Within r2SCAN meta-GGA, BaInAl in Pnma is found to have a reflectivity (450 nm) of 62 %, a reflectivity (550 nm) of 57 %, a reflectivity (633 nm) of 58 % and a reflectivity (650 nm) of 58 %.
Cu2InAlSeS3 in P1 was studied in r2SCAN meta-GGA, where its energy above the convex hull equals 25 meV atom⁻¹, its E_coh equals 3.91 eV per atom and its crystal density equals 4.49 g/cm^3.
Within DFT (PBEsol), AgZn2GaSe4 in I-42m (-2.4% [110] uniaxial strain) is found to have a softest optical mode frequency at q = 0 (negative if unstable) of 44.08 cm-1.
monoclinic PbTi3O7(100) covered by cubic GaSb(110) was studied in r²SCAN+rVV10, where its ideal work of separation (W_sep) equals 0.43 J/m2, its smallest cross-interface atomic separation equals 1.88 Å and its interfacial dipole equals 0.94 eV.